Computed values

With r2SCAN+U, we obtain for Mg2TaMoO6 (R3) a vibrational entropy at 50 K of 7 J/(mol K), a vibrational entropy at 100 K of 33 J/(mol K), a vibrational entropy at 200 K of 104 J/(mol K), a vibrational entropy at 298 K of 170 J/(mol K), a vibrational entropy at 600 K of 319 J/(mol K) and a vibrational entropy at 1000 K of 440 J/(mol K). With PBEsol+DMFT, we obtain for TiTa₂Nb₃N₆ (P3m1) a Sommerfeld constant of 7.64 mJ/(mol K²). With r²SCAN, we obtain for Y₄GaSn₃ (Pmm2) a convex hull distance ΔE_hull of 24 meV atom⁻¹, a crystal binding energy relative to isolated atoms of 4.47 eV per atom, a D(EF) of 0.56 per eV per atom, a bare Sommerfeld coefficient of 10.56 mJ/(mol K²), a crystal density of 6.08 g/cm^3 and a ΔHf (incl. SOC) of -0.836 eV per atom. Calculations on ScNbSi (I4/mmm) with r²SCAN yield a convex hull distance ΔE_hull of 27 meV atom⁻¹, a crystal binding energy relative to isolated atoms of 5.71 eV per atom, a D(EF) of 0.76 per eV per atom, a bare Sommerfeld coefficient of 5.40 mJ/(mol K²) and a crystal density of 4.97 g/cm^3. With r²SCAN, we obtain for Sr2Pt4CuSn3 (P-4m2) a convex hull distance ΔE_hull of 44 meV atom⁻¹, a crystal binding energy relative to isolated atoms of 4.74 eV per atom, a D(EF) of 0.46 per eV per atom, a bare Sommerfeld coefficient of 10.9 mJ/(mol K²), a crystal density of 10.32 g/cm^3 and a ΔHf (incl. SOC) of -0.713 eV per atom. Calculations on RuIrCo (P3m1) (at p = 12 GPa) with PBEsol+DMFT yield a Sommerfeld constant of 17.193 mJ/(mol K²). Calculations on CaAl2Te4 (I422) with PET-OMAD-S (machine-learned potential) yield a frequency of the lowest Γ-point optical mode (negative values denote imaginary frequencies) of 47.00 cm^-1, an αV/3 (300 K) of 14.54 ×10⁻⁶ K⁻¹, an α⊥c(300 K) of 13.57 ×10⁻⁶ K⁻¹, a CTE ∥ c at 300 K of 16.47 ×10⁻⁶ K⁻¹, a macroscopic Grüneisen parameter at 300 K of 0.940 and a Cp at 300 K of 167.09 J/(mol K). Calculations on Ca₃CuRhO₆ (C2/c) with r²SCAN yield an isochoric heat capacity CV at T = 50 K of 28 J/(mol K), an isochoric heat capacity CV at T = 100 K of 94 J/(mol K), an isochoric heat capacity CV at T = 200 K of 182 J/(mol K), an isochoric heat capacity CV at T = 298 K of 222 J/(mol K), an isochoric heat capacity CV at T = 600 K of 258 J/(mol K) and an isochoric heat capacity CV at T = 1000 K of 268 J/(mol K). Calculations on La₂MgAg₄In₃ (P-4m2) with r²SCAN yield a convex hull distance ΔE_hull of 71 meV atom⁻¹, a crystal binding energy relative to isolated atoms of 3.18 eV per atom, a D(EF) of 0.67 per eV per atom, a bare Sommerfeld coefficient of 15.8 mJ/(mol K²) and a crystal density of 7.33 g/cm^3. With r2SCAN, quasi-harmonic to first order, at constant pressure, with the electrons' part, if any, we obtain for delafossite copper aluminum oxide (CuAlO2) (R-3m) a heat capacity at constant pressure at 300 K (r2SCAN) of 70.8 J/(mol K). Calculations on La₆Al₂CO (Fm-3m) with r²SCAN yield an αV/3 (300 K) of 8.211 ×10⁻⁶ K⁻¹, a macroscopic Grüneisen parameter at 300 K of 1.087, a Cp at 300 K of 240.7 J/(mol K) and a standard entropy at 298.15 K of 391.0 J/(mol K). Calculations on NiRuF₆ (R-3) with r2SCAN+U yield an isochoric heat capacity CV at T = 50 K of 26.4 J/(mol K), an isochoric heat capacity CV at T = 100 K of 74.4 J/(mol K), an isochoric heat capacity CV at T = 200 K of 135.2 J/(mol K), an isochoric heat capacity CV at T = 298 K of 163.2 J/(mol K), an isochoric heat capacity CV at T = 600 K of 188.8 J/(mol K) and an isochoric heat capacity CV at T = 1000 K of 195.2 J/(mol K). Calculations on Sc₂Mg₂Pt₃ (R-3m) with r²SCAN yield a convex hull distance ΔE_hull of 2 meV atom⁻¹, a crystal binding energy relative to isolated atoms of 5.14 eV per atom, a D(EF) of 0.53 per eV per atom, a bare Sommerfeld coefficient of 8.68 mJ/(mol K²), a crystal density of 9.28 g/cm^3 and a ΔHf (incl. SOC) of -1.049 eV per atom. With r²SCAN, we obtain for Zr₂Mn₂Sn (Cmmm) a convex hull distance ΔE_hull of 179 meV atom⁻¹, a crystal binding energy relative to isolated atoms of 4.41 eV per atom, a D(EF) of 0.74 per eV per atom, a bare Sommerfeld coefficient of 8.70 mJ/(mol K²), a crystal density of 7.03 g/cm^3 and a ΔHf (incl. SOC) of -0.193 eV per atom. With r²SCAN, we obtain for Sr3Ni6Sb4As2 (Immm) a convex hull distance ΔE_hull of 25 meV atom⁻¹, a crystal binding energy relative to isolated atoms of 3.90 eV per atom, a D(EF) of 0.51 per eV per atom, a bare Sommerfeld coefficient of 18.0 mJ/(mol K²), a crystal density of 6.93 g/cm^3 and a ΔHf (incl. SOC) of -0.617 eV per atom. Calculations on hexagonal rubidium hexafluoromanganate(IV) (Rb2MnF6) with r2SCAN+U yield an isochoric heat capacity CV at T = 50 K of 64.8 J/(mol K), an isochoric heat capacity CV at T = 100 K of 111.6 J/(mol K), an isochoric heat capacity CV at T = 200 K of 163.8 J/(mol K), an isochoric heat capacity CV at T = 298 K of 189.0 J/(mol K), an isochoric heat capacity CV at T = 600 K of 214.2 J/(mol K) and an isochoric heat capacity CV at T = 1000 K of 220.5 J/(mol K).